Simulation summary

| Crystal | Space group | Case | Theory | Remark | Result | experiment |
|---|---|---|---|---|---|---|
| YMnS3 | Pnma | - | DFT (r2SCAN) | - | net magnetic moment μ 0.80 μB/atom | - |
| Si(110) (Fd-3m) on SiGe(110) (F-43m) | - | - | r2SCAN+rVV10 | - | ideal work of separation 3.38 J/m^2; minimum atom–atom distance between film and substrate 2.36 Å; interface dipole Δ 0.0408 eV | - |
| Cs1 F6 Fe3 O6 Se2 | #164 | - | r2SCAN+U | without LO-TO splitting | highest optical phonon frequency at Γ 839 cm-1 | - |
| Bi2Se3(0001) (R-3m) on Ge2Sb2Te5(0001) (P-3m1) | - | - | r2SCAN+rVV10 | - | ideal work of separation 0.33 J/m^2; minimum atom–atom distance between film and substrate 3.72 Å | - |
| amorphous Zn0.65In0.25Ga0.1Ox | - | - | r2SCAN+rVV10 | a learned potential made the glass | density d 5.95 g/cm3 | - |
| 4H-ZnS | P63mc | +1% biaxial strain in the (11-20) plane, other dimensions held | G0W0+BSE | - | R(589 nm) 19.31 %; real refractive index (589 nm) 2.568 | unstrained ZnS (cubic, F-43m): refractive index = 2.3 (at 1060 nm, 298 K) |
| SrIrF6·2H2O | #14 | - | DFT (r2SCAN) | - | C11 41.0 GPa; C12 15.6 GPa; C13 10.9 GPa; C22 38.3 GPa; C23 26.8 GPa; C33 39.7 GPa | - |
| Ba2 Ga3 Pd1 | #69 | - | DFT (r2SCAN) | - | Ba 5d PDOS at EF (states/eV/Ba atom) 0.51; Pd 4d PDOS at EF (states/eV/Pd atom) 0.17; Ga 4s PDOS at EF (states/eV/Ga atom) 0.050; Ga 4p PDOS at EF (states/eV/Ga atom) 0.62 | - |
| crystalline Zr3Mo on amorphous HfO2 | - | - | DFT (r2SCAN) | a learned potential made the glass | separated-electrode WF 3.770 eV; ideal work of separation with unrelaxed surfaces 3.406 J/m^2 | - |
| AlN(0001) with a Zr2Rh overlayer | - | - | DFT (r2SCAN) | - | interfacial energy σ 1.31 J/m^2 | - |
| Fe1 Mg1 O7 P2 | #2 | at 300 K | r2SCAN+U | - | lattice component of thermal conductivity (κl) 5.2 W m-1 K-1; lattice contribution to thermal conductivity in the isotopically pure limit 5.2 W m-1 K-1; lattice thermal conductivity at a grain size of 100 nm 3.7 W m-1 K-1; phonon thermal diffusivity 2.2 mm²/s; CV 2.33 MJ/(m³ K); specific-heat-weighted anharmonic phonon linewidth in percent of frequency 1.9 | - |
| Cu3 Nb1 Se1 Te3 | #160 | - | PBEsol+U | - | harmonic mean of the directional hole effective masses 0.393 m₀ | - |
| Co2 Mn1 | #63 | - | DFT (r2SCAN) | - | magnetisation μ0M 2.33 T; spin polarization P at the Fermi energy -34 % | - |
| Se3 Te1 Ti2 | #12 | - | r2SCAN+rVV10 | - | vertical distance between the top and bottom atoms of a layer 3.67 Å; center-to-center distance between adjacent layers in the bulk 6.32 Å; shortest distance between atoms in adjacent layers 3.69 Å | - |
| Cd1 Gd2 Rh2 | #71 | - | DFT (r2SCAN) | - | imaginary part of the interband dielectric function at 3 eV 16; imaginary part of the interband dielectric function at 5 eV 6.5 | - |
| (11-20)-oriented Cl6 Mn1 Tl1 V1 surface | #149 | 12.6 Å film | DFT-PBEsol | - | mean density of states in a window of roughly ±0.2 eV centred on EF 0.556 states/eV per atom; near-EF spin polarization 100 %; maximum local spin moment 4.361 Bohr magnetons | - |
| Sc6IrTe2 | P-62m | - | DFT (r2SCAN) | - | Vzz at the Te nucleus -8.08 ×10²¹ V/m²; quadrupole asymmetry parameter for tellurium 0.00 | - |
| Mo2 V4 W5 | #12 | - | DFT (r2SCAN) | metallic, and in good metals electrons carry most of the heat | K/G 2.66; longitudinal wave velocity 5.48 km/s; sound velocity vT (shear mode) 2.74 km/s; vm 3.08 km/s; Debye temperature θD 372 K; minimum lattice thermal conductivity κ_min 1.0 W m-1 K-1 | - |
| Rh1 Te5 | #65 | at 1.5 GPa | DFT (LDA) | - | mean density of states in a window of roughly ±0.2 eV centred on EF 0.481 states/eV per atom | - |
| C5H9F4Hg2NO2 | #1 | - | r2SCAN+D3(BJ) | - | E_form -0.71 eV per atom | - |
| PuCl6 | R-3 | - | r2SCAN+rVV10 | - | 6d orbital population per Pu atom (occupied states) 2.6; 5f orbital population per Pu atom (occupied states) 4.9; normalized first moment of the occupied Pu 5f projected density of states about the VBM -1.56 eV; 3p orbital population per Cl atom (occupied states) 5.1; normalized first moment of the occupied Cl 3p projected density of states about the VBM -1.74 eV | - |
| Bi3 O2 S3 | #139 | - | r2SCAN and r2SCAN+rVV10 | has imaginary modes | static k value 99.5 | - |
| Ti3SnC | Cmcm | (021) surface, ending in Ti over Ti and, on the other side, ending in Sn over Ti | DFT (r2SCAN) | - | averaged surface energy E_surf 2.04 J/m^2; directionally averaged mean tensile surface stress f 1.1 N/m | - |
| amorphous Na2O–K2O–BaO–P2O5 (14.7 mol% Na2O, 16.2 mol% K2O, 18.4 mol% BaO, 50.7 mol% P2O5) | - | - | r2SCAN+rVV10 | a learned potential made the glass | cv (harmonic, 100 K) 0.319 kJ/(kg K); cv (harmonic, 150 K) 0.434 kJ/(kg K); cv (harmonic, 200 K) 0.523 kJ/(kg K); cv (harmonic, 250 K) 0.593 kJ/(kg K); cv (harmonic, 300 K) 0.650 kJ/(kg K); cv (harmonic, 400 K) 0.736 kJ/(kg K) | - |